When F1 Li1 in P6$_3$/mmc, no. 194 is calculated with DFT (r2SCAN), the unit cell volume is 37.28 Å³, the number of formula units Z is 2 and the volume per atom is 9.320 Å³.
We ran r²SCAN+rVV10 on wurtzite-stannite Cu$_2$CdSiS$_4$ and found that its unit cell volume (16 atoms) is 302.1 Å³.
When Cd$_3$(OH)$_6$·2H$_2$O in C2/m, no. 12 is calculated with r²SCAN+D4, the unit cell volume is 378.4 Å³ and the number of atoms in the cell is 42.
We ran DFT (PBEsol) on hexagonal-diamond Ge in P6$_3$/mmc, no. 194 and found that its unit cell volume is 91.03 Å³ and its number of atoms in the cell is 4.
We ran SOGGA on Ge1 Hf1 Mo1 in Pnma, no. 62 and found that its unit cell volume (12 atoms) is 199.4 Å³.
When Ga6 Hf1 Mg1 in P4/mmm, no. 123 is calculated with DFT (r2SCAN), the unit cell volume is 136.2 Å³ and the number of atoms in the cell is 8.
We ran DFT (PBEsol) on La4Y3ScO12 in P-1 and found that its unit cell volume is 289.8 Å³ and its number of formula units Z is 1.
When N2 Si1 Zn1 in P$\bar{6}$m2, no. 187 is calculated with vdW-DF, the unit cell volume (4 atoms) is 49.96 Å³.
When Bi1 Rh2 Si3 in P2$_1$/m, no. 11 is calculated with DFT (r2SCAN), the unit cell volume is 1305 Å³, the number of atoms in the cell is 72 and the volume per atom is 18.12 Å³.
When Ga5P2As3 in Imm2 is calculated with DFT (r2SCAN), the unit cell volume is 433.9 Å³ and the number of atoms in the cell is 20.
We ran MS2 on Cu1 P2 Te2 Tl3 in P$\bar{4}$m2, no. 115 and found that its unit cell volume (8 atoms) is 232.0 Å³.
We ran EAM (force field) on Ta in Im-3m and found that its unit cell volume is 36.02 Å³ and its number of atoms in the cell is 2.
We ran DFT (r2SCAN) on Ba1 Mg1 Te2 in Pnma, no. 62 and found that its unit cell volume (Z = 4) is 567.7 Å³.
When Au1 Ga1 Zr2 in P4/mmm, no. 123 is calculated with DFT (PBEsol), the unit cell volume (4 atoms) is 73.92 Å³ and the volume per atom is 18.48 Å³.
We ran DFT (r2SCAN) on Au1 Br2 Cl1 Na4 in P2/m, no. 10 and found that its unit cell volume (8 atoms) is 203.3 Å³.
We ran DFT (r2SCAN) on Cu1 F6 In1 Rb1 in P$\bar{3}$1m, no. 162 and found that its unit cell volume is 315.1 Å³, its number of atoms in the cell is 18 and its volume per atom is 17.51 Å³.
We ran MACE-MPA-0 (machine-learned potential) on TlGa3Al2P6 in P3m1 and found that its unit cell volume (Z = 1) is 263.3 Å³ and its volume per atom is 21.94 Å³.
We ran SevenNet-0 (machine-learned potential) on Al1 O1 Y3 in R$\bar{3}$m, no. 166 and found that its unit cell volume (hexagonal axes) is 318.3 Å³ and its number of atoms in the cell is 15.
When C$_{17}$H$_{10}$N$_5$O$_8$S$_4$ in P$\bar{1}$, no. 2 is calculated with rVV10, the unit cell volume is 1018 Å³, the number of formula units Z is 2 and the volume per atom is 11.57 Å³.
When Fe1 Ni2 Se4 in C2/m, no. 12 is calculated with DFT (r2SCAN), the unit cell volume is 249.9 Å³ and the number of formula units Z is 2.
When Br2 Cl4 Se1 Tl2 in I4/m, no. 87 is calculated with r²SCAN+rVV10, the unit cell volume (18 atoms) is 494.5 Å³.
We ran vdW-DF3-opt2 on Bi3 Cl4 O4 Sm1 in Pmm2, no. 25 and found that its unit cell volume is 221.0 Å³ and its number of atoms in the cell is 12.
When Br2 Sr1 in P6$_3$/mmc, no. 194 is calculated with SCAN, the unit cell volume is 179.6 Å³ and the number of formula units Z is 2.
When Ge1 K1 Mn1 O4 in P2$_1$, no. 4 is calculated with PBE+U, the unit cell volume (Z = 2) is 232.0 Å³.